Simulation summary

Q: What does r²SCAN+SOC give for hole carriers in As2 Rb2 Si1 (Ibam)?
A: The Seebeck coefficient S at T = 600 K and doping concentration 1e+18 cm⁻³ is 619 μV K⁻¹, the Seebeck coefficient S at T = 600 K and doping concentration 1e+19 cm⁻³ is 422 μV K⁻¹, the Seebeck coefficient S at T = 600 K and doping concentration 1e+20 cm⁻³ is 234 μV K⁻¹ and the Seebeck coefficient S at T = 600 K and doping concentration 1e+21 cm⁻³ is 82 μV K⁻¹.

Task: estimate the r2SCAN meta-GGA result for BaCuP2 (Cmcm).
Answer: optical reflectivity R at 450 nm 33 %, optical reflectivity R at 550 nm 36 %, optical reflectivity R at 633 nm 44 % and optical reflectivity R at 650 nm 46 %

Q: What does r²SCAN+rVV10 give for Cl4 In1 K1 Rb2 (P2/m)?
A: The average Bader charge of Rb is 0.85 e, the average Bader charge of K is 0.86 e, the average Bader charge of In is 0.77 e and the average Bader charge of Cl is -0.83 e.

Q: What does SevenNet-0 (machine-learned potential) give for Co1 Cu1 In1 (I4mm) (at 8 GPa)?
A: The average volume per atom is 13.6 Å^3/atom.